Calculated properties

Hf₂TaBi in P4/mmm by r2SCAN => intensity reflection coefficient at 450 nm 49 %, intensity reflection coefficient at 550 nm 49 %, intensity reflection coefficient at 633 nm 53 %, intensity reflection coefficient at 650 nm 54 %
BaNiCuGe2 in I-4m2 by r2SCAN => intensity reflection coefficient at 450 nm 42 %, intensity reflection coefficient at 550 nm 42 %, intensity reflection coefficient at 633 nm 53 %, intensity reflection coefficient at 650 nm 54 %
Sr6BiO8 in Fm-3m by r2SCAN => intensity reflection coefficient at 450 nm 10 %, intensity reflection coefficient at 550 nm 14 %, intensity reflection coefficient at 633 nm 11 %, intensity reflection coefficient at 650 nm 11 %
Rh₄Pb₅ in Fmmm by r2SCAN => intensity reflection coefficient at 450 nm 51 %, intensity reflection coefficient at 550 nm 56 %, intensity reflection coefficient at 633 nm 61 %, intensity reflection coefficient at 650 nm 62 %
ScNi₉Ge₂ in P4/mmm by r2SCAN => intensity reflection coefficient at 450 nm 52 %, intensity reflection coefficient at 550 nm 62 %, intensity reflection coefficient at 633 nm 67 %, intensity reflection coefficient at 650 nm 68 %
La₂Rh in Cmcm by r2SCAN => intensity reflection coefficient at 450 nm 49 %, intensity reflection coefficient at 550 nm 49 %, intensity reflection coefficient at 633 nm 57 %, intensity reflection coefficient at 650 nm 58 %
Nb2NiIr in P4/mmm by r2SCAN => intensity reflection coefficient at 450 nm 62 %, intensity reflection coefficient at 550 nm 66 %, intensity reflection coefficient at 633 nm 64 %, intensity reflection coefficient at 650 nm 64 %
Y₃AgAl₂ in P4/mmm by r2SCAN => intensity reflection coefficient at 450 nm 55 %, intensity reflection coefficient at 550 nm 60 %, intensity reflection coefficient at 633 nm 57 %, intensity reflection coefficient at 650 nm 57 %
MgCoB in P4/nmm by r2SCAN => intensity reflection coefficient at 450 nm 47 %, intensity reflection coefficient at 550 nm 58 %, intensity reflection coefficient at 633 nm 57 %, intensity reflection coefficient at 650 nm 57 %
HfCuSn in P63mc by r2SCAN => intensity reflection coefficient at 450 nm 48 %, intensity reflection coefficient at 550 nm 45 %, intensity reflection coefficient at 633 nm 50 %, intensity reflection coefficient at 650 nm 51 %
Zr4NiIr in I422 by r2SCAN => intensity reflection coefficient at 450 nm 55 %, intensity reflection coefficient at 550 nm 59 %, intensity reflection coefficient at 633 nm 60 %, intensity reflection coefficient at 650 nm 60 %
LaCr2Si2C in P4/mmm by r2SCAN => intensity reflection coefficient at 450 nm 46 %, intensity reflection coefficient at 550 nm 48 %, intensity reflection coefficient at 633 nm 47 %, intensity reflection coefficient at 650 nm 47 %
ZnIn₆Ga in Amm2 by r2SCAN => intensity reflection coefficient at 450 nm 90 %, intensity reflection coefficient at 550 nm 90 %, intensity reflection coefficient at 633 nm 90 %, intensity reflection coefficient at 650 nm 90 %
Pd₇InBi₂Te₂ in I4/mmm by r2SCAN => intensity reflection coefficient at 450 nm 57 %, intensity reflection coefficient at 550 nm 65 %, intensity reflection coefficient at 633 nm 68 %, intensity reflection coefficient at 650 nm 69 %
Ba₂In₄Ga₃Al in P4̄m2 by r2SCAN => intensity reflection coefficient at 450 nm 66 %, intensity reflection coefficient at 550 nm 60 %, intensity reflection coefficient at 633 nm 58 %, intensity reflection coefficient at 650 nm 58 %
La2AgSe in Cmcm by r2SCAN+rVV10 => intensity reflection coefficient at 450 nm 34 %, intensity reflection coefficient at 550 nm 36 %, intensity reflection coefficient at 633 nm 45 %, intensity reflection coefficient at 650 nm 48 %
YMg₄S₅ in I4/mmm by r2SCAN => intensity reflection coefficient at 450 nm 16 %, intensity reflection coefficient at 550 nm 11 %, intensity reflection coefficient at 633 nm 7 %, intensity reflection coefficient at 650 nm 7 %
Sc₆C₂O in C2/m by r2SCAN => intensity reflection coefficient at 450 nm 30 %, intensity reflection coefficient at 550 nm 32 %, intensity reflection coefficient at 633 nm 43 %, intensity reflection coefficient at 650 nm 45 %
BaPtInSn₂ in Imm2 by r2SCAN => intensity reflection coefficient at 450 nm 54 %, intensity reflection coefficient at 550 nm 51 %, intensity reflection coefficient at 633 nm 55 %, intensity reflection coefficient at 650 nm 55 %
Nb₃Mn₂Ru in P4/mmm by r2SCAN => intensity reflection coefficient at 450 nm 60 %, intensity reflection coefficient at 550 nm 62 %, intensity reflection coefficient at 633 nm 61 %, intensity reflection coefficient at 650 nm 60 %
ScZr11 in P6/mmm by r2SCAN => intensity reflection coefficient at 450 nm 58 %, intensity reflection coefficient at 550 nm 59 %, intensity reflection coefficient at 633 nm 60 %, intensity reflection coefficient at 650 nm 60 %
PdBr₃F in C2/m by r2SCAN => intensity reflection coefficient at 450 nm 31 %, intensity reflection coefficient at 550 nm 36 %, intensity reflection coefficient at 633 nm 38 %, intensity reflection coefficient at 650 nm 39 %
Sc4NiRh2Ag in R-3m by r2SCAN => intensity reflection coefficient at 450 nm 32 %, intensity reflection coefficient at 550 nm 36 %, intensity reflection coefficient at 633 nm 51 %, intensity reflection coefficient at 650 nm 53 %
CuSn₂ in Pnma by r2SCAN => intensity reflection coefficient at 450 nm 78 %, intensity reflection coefficient at 550 nm 81 %, intensity reflection coefficient at 633 nm 80 %, intensity reflection coefficient at 650 nm 81 %